{"compound": "Ba₃Y₃ScTe₈", "space_group": "R-3m, no. 166", "method": "r²SCAN+rVV10", "average Bader volume per Ba atom [Å^3]": 29.3, "average Bader volume per Y atom [Å^3]": 17.0, "average Bader volume per Sc atom [Å^3]": 12.8, "average Bader volume per Te atom [Å^3]": 48.1}
{"compound": "Sc₄Co₂In₅", "space_group": "P2/m, no. 10", "method": "DFT-r2SCAN", "average Bader volume per Sc atom [Å^3]": 12.0, "average Bader volume per Co atom [Å^3]": 19.2, "average Bader volume per In atom [Å^3]": 27.6}
{"compound": "VMnFeGe", "space_group": "F-43m, no. 216", "method": "DFT-r2SCAN", "average Bader volume per V atom [Å^3]": 9.2, "average Bader volume per Mn atom [Å^3]": 11.2, "average Bader volume per Fe atom [Å^3]": 11.7, "average Bader volume per Ge atom [Å^3]": 13.5}
{"compound": "CrNi₁₂Ga₃", "space_group": "P4/mmm, no. 123", "method": "DFT-r2SCAN", "average Bader volume per Cr atom [Å^3]": 9.6, "average Bader volume per Ni atom [Å^3]": 11.2, "average Bader volume per Ga atom [Å^3]": 10.9}
{"compound": "BiGa2S4", "space_group": "P4/nnc", "method": "DFT-r2SCAN", "average Bader volume per Bi atom [Å^3]": 28.4, "average Bader volume per Ga atom [Å^3]": 12.2, "average Bader volume per S atom [Å^3]": 29.5}
{"compound": "Y₂ScPd", "space_group": "P4/mmm, no. 123", "method": "DFT-r2SCAN", "average Bader volume per Y atom [Å^3]": 20.7, "average Bader volume per Sc atom [Å^3]": 28.2, "average Bader volume per Pd atom [Å^3]": 31.1}
{"compound": "TeAt", "space_group": "C2/m, no. 12", "method": "r²SCAN+rVV10", "average Bader volume per Te atom [Å^3]": 34.1, "average Bader volume per At atom [Å^3]": 46.9}
{"compound": "PdZn₂", "space_group": "Cmcm, no. 63", "method": "DFT-r2SCAN", "average Bader volume per Pd atom [Å^3]": 17.4, "average Bader volume per Zn atom [Å^3]": 12.2}
{"compound": "LiCuP3O9", "space_group": "P212121", "method": "r²SCAN+U", "average Bader volume per Li atom [Å^3]": 3.1, "average Bader volume per Cu atom [Å^3]": 9.1, "average Bader volume per P atom [Å^3]": 2.8, "average Bader volume per O atom [Å^3]": 14.8}
{"compound": "ScFe₄Ge₆", "space_group": "Fmm2, no. 42", "method": "DFT-r2SCAN", "average Bader volume per Sc atom [Å^3]": 11.7, "average Bader volume per Fe atom [Å^3]": 12.1, "average Bader volume per Ge atom [Å^3]": 17.3}
{"compound": "Cs₅U₂S₄AtCl₈", "space_group": "Immm, no. 71", "method": "r²SCAN+rVV10", "average Bader volume per Cs atom [Å^3]": 38.2, "average Bader volume per U atom [Å^3]": 18.3, "average Bader volume per S atom [Å^3]": 28.5, "average Bader volume per At atom [Å^3]": 64.1, "average Bader volume per Cl atom [Å^3]": 33.2}
{"compound": "Rh₂HfGe", "space_group": "Cmcm, no. 63", "method": "DFT-r2SCAN", "average Bader volume per Rh atom [Å^3]": 18.1, "average Bader volume per Hf atom [Å^3]": 12.8, "average Bader volume per Ge atom [Å^3]": 14.2}
{"compound": "Tm₃InN", "space_group": "Pm-3m, no. 221", "method": "DFT-r2SCAN", "average Bader volume per Tm atom [Å^3]": 17.0, "average Bader volume per In atom [Å^3]": 38.5, "average Bader volume per N atom [Å^3]": 14.3}
{"compound": "Ba₂TmInSe₅", "space_group": "Cmc2₁, no. 36", "method": "r²SCAN+rVV10", "average Bader volume per Ba atom [Å^3]": 26.8, "average Bader volume per Tm atom [Å^3]": 15.6, "average Bader volume per In atom [Å^3]": 19.9, "average Bader volume per Se atom [Å^3]": 35.0}
{"compound": "Ca3RhIn3Sn2", "space_group": "P-62m", "method": "DFT-r2SCAN", "average Bader volume per Ca atom [Å^3]": 14.8, "average Bader volume per Rh atom [Å^3]": 26.8, "average Bader volume per In atom [Å^3]": 26.2, "average Bader volume per Sn atom [Å^3]": 38.0}
{"compound": "sorensenite (Na₄Be₂SnSi₆O₁₈·2H₂O)", "method": "DFT-r2SCAN", "average Bader volume per Na atom [Å^3]": 8.9, "average Bader volume per Be atom [Å^3]": 1.3, "average Bader volume per Sn atom [Å^3]": 9.6, "average Bader volume per H atom [Å^3]": 1.8, "average Bader volume per Si atom [Å^3]": 2.8, "average Bader volume per O atom [Å^3]": 16.8}
{"compound": "K₂NaTiF₆", "space_group": "Immm, no. 71", "method": "r²SCAN+U", "average Bader volume per K atom [Å^3]": 19.3, "average Bader volume per Na atom [Å^3]": 7.3, "average Bader volume per Ti atom [Å^3]": 7.8, "average Bader volume per F atom [Å^3]": 15.4}
{"compound": "Y₂Pd₅Ge₃", "space_group": "Cmc2₁, no. 36", "method": "DFT-r2SCAN", "average Bader volume per Y atom [Å^3]": 14.7, "average Bader volume per Pd atom [Å^3]": 19.3, "average Bader volume per Ge atom [Å^3]": 16.7}
{"compound": "VCo₂Ni", "space_group": "P4/mmm, no. 123", "method": "DFT-r2SCAN", "average Bader volume per V atom [Å^3]": 9.0, "average Bader volume per Co atom [Å^3]": 11.4, "average Bader volume per Ni atom [Å^3]": 11.6}
{"compound": "Sc₂ZrN₃", "space_group": "Immm, no. 71", "method": "DFT-r2SCAN", "average Bader volume per Sc atom [Å^3]": 8.8, "average Bader volume per Zr atom [Å^3]": 11.0, "average Bader volume per N atom [Å^3]": 13.6}
{"compound": "V2Cr4Ga3C3", "space_group": "C2/c", "method": "DFT-r2SCAN", "average Bader volume per V atom [Å^3]": 9.3, "average Bader volume per Cr atom [Å^3]": 9.7, "average Bader volume per Ga atom [Å^3]": 16.8, "average Bader volume per C atom [Å^3]": 10.0}
{"compound": "C₇H₇IO", "space_group": "Pca2₁, no. 29", "method": "r²SCAN+rVV10", "average Bader volume per C atom [Å^3]": 10.5, "average Bader volume per H atom [Å^3]": 6.5, "average Bader volume per O atom [Å^3]": 13.6, "average Bader volume per I atom [Å^3]": 48.2}
{"compound": "Fe₇Ni₂", "space_group": "P-3m1, no. 164", "method": "DFT-r2SCAN", "average Bader volume per Fe atom [Å^3]": 11.4, "average Bader volume per Ni atom [Å^3]": 12.3}
{"compound": "GaHfSbO₆", "space_group": "P4₂nm, no. 102", "method": "DFT-r2SCAN", "average Bader volume per Ga atom [Å^3]": 7.1, "average Bader volume per Hf atom [Å^3]": 9.8, "average Bader volume per Sb atom [Å^3]": 8.9, "average Bader volume per O atom [Å^3]": 12.8}
{"compound": "Fe3Co4Rh", "space_group": "P4/mmm", "method": "DFT-r2SCAN", "average Bader volume per Fe atom [Å^3]": 10.8, "average Bader volume per Co atom [Å^3]": 11.4, "average Bader volume per Rh atom [Å^3]": 15.7}
{"compound": "In₁₂Ga₇Sn", "space_group": "R-3, no. 148", "method": "DFT-r2SCAN", "average Bader volume per In atom [Å^3]": 25.0, "average Bader volume per Ga atom [Å^3]": 22.2, "average Bader volume per Sn atom [Å^3]": 26.1}
{"compound": "C₁₃H₁₂O₅", "space_group": "P2₁, no. 4", "method": "r²SCAN+rVV10", "average Bader volume per C atom [Å^3]": 9.3, "average Bader volume per H atom [Å^3]": 6.3, "average Bader volume per O atom [Å^3]": 15.6}
{"compound": "NiPt", "space_group": "Pm, no. 6", "method": "DFT-r2SCAN", "average Bader volume per Ni atom [Å^3]": 10.4, "average Bader volume per Pt atom [Å^3]": 16.2}
{"compound": "FrZn₂Br₅", "space_group": "P2₁/m, no. 11", "method": "r²SCAN+rVV10", "average Bader volume per Fr atom [Å^3]": 42.8, "average Bader volume per Zn atom [Å^3]": 13.9, "average Bader volume per Br atom [Å^3]": 38.0}
{"compound": "La₂MgSn₈", "space_group": "P4/mmm, no. 123", "method": "DFT-r2SCAN", "average Bader volume per La atom [Å^3]": 23.1, "average Bader volume per Mg atom [Å^3]": 7.0, "average Bader volume per Sn atom [Å^3]": 31.5}
{"compound": "RhCuAg", "space_group": "P4/nmm, no. 129", "method": "DFT-r2SCAN", "average Bader volume per Rh atom [Å^3]": 14.6, "average Bader volume per Cu atom [Å^3]": 11.7, "average Bader volume per Ag atom [Å^3]": 16.3}
{"compound": "Nb₃MoGa", "space_group": "Imma, no. 74", "method": "DFT-r2SCAN", "average Bader volume per Nb atom [Å^3]": 16.3, "average Bader volume per Mo atom [Å^3]": 18.7, "average Bader volume per Ga atom [Å^3]": 16.7}